{"compound": "skutterudite IrAs3", "system": "Te-for-As substitution (Te(As)), in the growth that favours it most", "method": "r2SCAN with HSE06 band edges", "remark": "further charges may be stable", "energy of defect formation with the Fermi level at the gap centre [eV]": 1.05}
{"compound": "TiO2(B)", "space_group": "C2/m, no. 12", "system": "Ga-for-Ti substitution (Ga(Ti)), site 4i at 0.19 0 0.78, in the growth that favours it most", "method": "r2SCAN with HSE06 band edges", "remark": "further charges may be stable", "energy of defect formation with the Fermi level at the gap centre [eV]": 0.78}
{"compound": "La3AgSiS7", "space_group": "P63", "system": "interstitial H, in the growth that favours it most", "method": "r2SCAN with HSE06 band edges", "energy of defect formation with the Fermi level at the gap centre [eV]": 1.60}
{"compound": "orthorhombic Ba2ZnBi2", "space_group": "Ibam, no. 72", "system": "C-for-Bi substitution (C(Bi)), in the growth that favours it most", "method": "r2SCAN+rVV10 with HSE06 band edges", "remark": "further charges may be stable", "energy of defect formation with the Fermi level at the gap centre [eV]": 3.77}
{"compound": "chalcopyrite AgInSe2", "space_group": "I-42d, no. 122", "system": "antisite Se on the In sublattice (Se(In)), in the growth that favours it most", "method": "r2SCAN+rVV10 with HSE06 band edges", "energy of defect formation with the Fermi level at the gap centre [eV]": 1.63}
{"compound": "1T-ZrS2", "system": "Nb-for-Zr substitution (Nb(Zr)), in the growth that favours it most", "method": "r2SCAN+rVV10 with HSE06 band edges", "energy of defect formation with the Fermi level at the gap centre [eV]": 0.55}
{"compound": "ZnSnSb2", "space_group": "I-42d", "system": "Li on Zn's site, in the growth that favours it most", "method": "r2SCAN+rVV10 with HSE06 band edges", "energy of defect formation with the Fermi level at the gap centre [eV]": 0.43}
{"compound": "rhombohedral SiAsTe3", "space_group": "R-3, no. 148", "system": "Sb-for-Te substitution (Sb(Te)), in the growth that favours it most", "method": "r2SCAN+rVV10 with HSE06 band edges", "energy of defect formation with the Fermi level at the gap centre [eV]": 0.57}
{"compound": "zircon-type ScPO4", "system": "O monovacancy (V(O)), in the growth that favours it most", "method": "r2SCAN with HSE06 band edges", "energy of defect formation with the Fermi level at the gap centre [eV]": 1.31}
{"compound": "monoclinic Sc2S3", "space_group": "C2/m, no. 12", "system": "S monovacancy (V(S)), site 4i at 0.26 0 0.76, in the growth that favours it most", "method": "r2SCAN with HSE06 band edges", "remark": "further charges may be stable", "energy of defect formation with the Fermi level at the gap centre [eV]": 0.72}
{"compound": "monoclinic Mg2CdSe3", "space_group": "Cc, no. 9", "system": "N-for-Se substitution (N(Se)), site 4a at 0.37 0.26 0.63, in the growth that favours it most", "method": "r2SCAN+rVV10 with HSE06 band edges", "energy of defect formation with the Fermi level at the gap centre [eV]": 2.30}
{"compound": "orthorhombic NaLaGa4S8", "space_group": "Fddd, no. 70", "system": "Mg-for-Ga substitution (Mg(Ga)), site 32h at 0.09 0.3 0.25, in the growth that favours it most", "method": "r2SCAN with HSE06 band edges", "energy of defect formation with the Fermi level at the gap centre [eV]": 0.56}
{"compound": "Ag2InBS4", "space_group": "I-4", "system": "F on S's site, in the growth that favours it most", "method": "r2SCAN with HSE06 band edges", "energy of defect formation with the Fermi level at the gap centre [eV]": 1.60}
{"compound": "trigonal BaBPO5", "space_group": "P3_221, no. 154", "system": "B monovacancy (V(B)), in the growth that favours it most", "method": "r2SCAN with HSE06 band edges", "energy of defect formation with the Fermi level at the gap centre [eV]": 0.89}
{"compound": "KSnPS4", "space_group": "P21/c", "system": "S vacancy, site 4e at 0.13 0.08 0.93, in the growth that favours it most", "method": "r2SCAN with HSE06 band edges", "remark": "further charges may be stable", "energy of defect formation with the Fermi level at the gap centre [eV]": 0.84}
{"compound": "Ba4Zr3O10", "space_group": "I4/mmm", "system": "Dy on Ba's site, site 4e at 0 0 0.3, in the growth that favours it most", "method": "r2SCAN with HSE06 band edges", "remark": "further charges may be stable", "energy of defect formation with the Fermi level at the gap centre [eV]": -0.32}